Calculated properties

Bi<sub>2</sub>RhCo (space group P-3m1), double counting: fixed, bands: r2scan, kelvin: 600
functional: r2SCAN+DMFT at 600 K with a fixed double counting
minimum of the magnetic-ion character at the VBM and at the CBM (DMFT, 0 if gapless or if the gap is set by a wide band): 0.00 %

AlAgCa (space group P-62m)
functional: r2SCAN meta-GGA
g(E<sub>F</sub>): 0.47 per eV per atom

GaIr<sub>2</sub>LaP (space group P4/nmm)
functional: r2SCAN meta-GGA
ΔH<sub>f</sub>: -0.98 eV atom⁻¹

GaLaTeSe (space group Pmc2<sub>1</sub>)
functional: DFT-LDA
energy relative to the composition-weighted average of LaGaSe<sub>2</sub> and LaGaTe<sub>2</sub> in their Pmc21 forms: -7.139 meV atom⁻¹